Calculated properties

When triclinic Sc3ZrMn8 [P1, triclinic] is calculated with DFT (r2SCAN), the bulk resistivity times mean free path along the axis where the product is largest is 37.8 ×10⁻¹⁶ Ω m² and the transport spin polarization is -23 %.
We ran DFT (r2SCAN) on Pd5Pt4 [I4/mmm] and found that its bulk resistivity times mean free path along the axis where the product is largest is 5.10 ×10⁻¹⁶ Ω m².
We ran DFT (r2SCAN) on Ca3YZr2As6 [C2/m] and found that its bulk resistivity times mean free path along the axis where the product is largest is 61.4 ×10⁻¹⁶ Ω m².
We ran DFT (r2SCAN) on CuAuSb3 [P-6c2] and found that its bulk resistivity times mean free path along the axis where the product is largest is 14.2 ×10⁻¹⁶ Ω m².
We ran DFT (r2SCAN) on Mn2CoPt9 [P4/mmm] and found that its bulk resistivity times mean free path along the axis where the product is largest is 10.5 ×10⁻¹⁶ Ω m² and its transport spin polarization is 19 %.
When orthorhombic ScCoNi [Imma, orthorhombic] is calculated with DFT (r2SCAN), the bulk resistivity times mean free path along the axis where the product is largest is 16.9 ×10⁻¹⁶ Ω m² and the transport spin polarization is 23 %.
We ran DFT (r2SCAN) on tetragonal Y3PdCu2 [P4/mmm, tetragonal] and found that its bulk resistivity times mean free path along the axis where the product is largest is 15.4 ×10⁻¹⁶ Ω m².
When Mn2Pd3Cu2 [C2/m] is calculated with DFT (r2SCAN), the bulk resistivity times mean free path along the axis where the product is largest is 22.6 ×10⁻¹⁶ Ω m².
When monoclinic In4Sn [C2/m, monoclinic] is calculated with DFT (r2SCAN), the bulk resistivity times mean free path along the axis where the product is largest is 9.26 ×10⁻¹⁶ Ω m².
When trigonal BiPt2Te3 [P-3m1, trigonal] is calculated with r2SCAN+rVV10, the bulk resistivity times mean free path along the axis where the product is largest is 25.3 ×10⁻¹⁶ Ω m².
When tetragonal Ca2Cu4GeSb3 [P-4m2, tetragonal] is calculated with DFT (r2SCAN), the bulk resistivity times mean free path along the axis where the product is largest is 53.0 ×10⁻¹⁶ Ω m².
We ran DFT (r2SCAN) on tetragonal BaAg2Al6 [P4/mmm, tetragonal] and found that its bulk resistivity times mean free path along the axis where the product is largest is 31.7 ×10⁻¹⁶ Ω m².
We ran DFT (r2SCAN) on monoclinic HfIn [P2/m, monoclinic] and found that its bulk resistivity times mean free path along the axis where the product is largest is 22.5 ×10⁻¹⁶ Ω m².
We ran DFT (r2SCAN) on tetragonal HfMoN [P4/nmm, tetragonal] and found that its bulk resistivity times mean free path along the axis where the product is largest is 15.5 ×10⁻¹⁶ Ω m².
We ran DFT (r2SCAN) on monoclinic NbCo2B2 [P21/m, monoclinic] and found that its bulk resistivity times mean free path along the axis where the product is largest is 19.0 ×10⁻¹⁶ Ω m².
When tetragonal TiRhPtGa [I-4m2, tetragonal] is calculated with DFT (r2SCAN), the bulk resistivity times mean free path along the axis where the product is largest is 61.6 ×10⁻¹⁶ Ω m².
We ran DFT (r2SCAN) on HfZrCoAs [P21/m] and found that its bulk resistivity times mean free path along the axis where the product is largest is 28.7 ×10⁻¹⁶ Ω m².
When trigonal Ra3Bi2MgO9 [P-3m1, trigonal] is calculated with DFT (r2SCAN), the bulk resistivity times mean free path along the axis where the product is largest is 696 ×10⁻¹⁶ Ω m².
We ran DFT (r2SCAN) on monoclinic Ba4Ga2Al3 [C2/m, monoclinic] and found that its bulk resistivity times mean free path along the axis where the product is largest is 40.7 ×10⁻¹⁶ Ω m² and its transport spin polarization is -3 %.
We ran DFT (r2SCAN) on hexagonal RhNb3S6 [P6322, hexagonal] and found that its bulk resistivity times mean free path along the axis where the product is largest is 69.9 ×10⁻¹⁶ Ω m².
We ran DFT (r2SCAN) on hexagonal Mn4ZnC2P [P-6m2, hexagonal] and found that its bulk resistivity times mean free path along the axis where the product is largest is 54.6 ×10⁻¹⁶ Ω m² and its transport spin polarization is 29 %.
We ran DFT (r2SCAN) on Ba3Pt2Zn2 [Immm] and found that its bulk resistivity times mean free path along the axis where the product is largest is 32.2 ×10⁻¹⁶ Ω m².
When tetragonal Nb2Si [I4/mcm, tetragonal] is calculated with DFT (r2SCAN), the bulk resistivity times mean free path along the axis where the product is largest is 20.5 ×10⁻¹⁶ Ω m².
When orthorhombic ZrFeGa [Imma, orthorhombic] is calculated with DFT (r2SCAN), the bulk resistivity times mean free path along the axis where the product is largest is 22.0 ×10⁻¹⁶ Ω m² and the transport spin polarization is 15 %.